Calculated properties

Compound & Space group & Method & Result \\
\hline
Y-Au compound YAu$_2$ & P6/mmm & DFT-PBE & volume of the conventional unit cell 66.09 Å³; number of atoms in the cell 3 \\
zinc blende gallium bismuthide & F-43m & DFT-PBE & unit cell volume 268.6 Å³; number of formula units Z 4 \\
tetracalcium trialuminate & I-43m & DFT-r2SCAN & unit cell volume 679.9 Å³; number of formula units Z 2 \\
Cu2AsSe4 & P-42m & DFT-r2SCAN & cell volume (7 atoms) 158.8 Å³ \\
zirconium titanium molybdenum antimonide (Zr$_2$TiMoSb$_2$) & P-4m2 & DFT-PBEsol & volume of the unit cell 117.7 Å³; number of formula units Z 1 \\
Al$_2$STe$_2$ & Imm2 & DFT-HSE06 & unit cell volume (10 atoms) 297.0 Å³ \\
Mg$_5$SSe$_3$Te & R3m & SevenNet-l3i5 (machine-learned potential) & cell volume (hexagonal axes) 826.2 Å³; number of formula units Z 3 \\
strontium titanium ruthenium oxide (Sr$_2$TiRuO$_6$) & P4/mmm & MACE-MPA-0 (machine-learned potential) & cell volume 124.5 Å³; number of formula units Z 1 \\
tin germanide (SnGe) & P6$_3$/mmc & MACE-MPA-0 (machine-learned potential) & cell volume 100.3 Å³; number of formula units Z 2 \\
CaFe2O4-type strontium yttrium oxide & - & DFT-r2SCAN & unit-cell volume 409.4 Å³; number of atoms in the cell 28; volume per atom 14.62 Å³ \\
yttrium disulfide & Immm & DFT-r2SCAN & cell volume V (12 atoms) 272.4 Å³ \\
magnesium zirconium gold germanide (Mg$_2$ZrAu$_4$Ge) & P4/mmm & DFT-r2SCAN & cell volume V 146.8 Å³; number of formula units Z 1; volume per atom 18.35 Å³ \\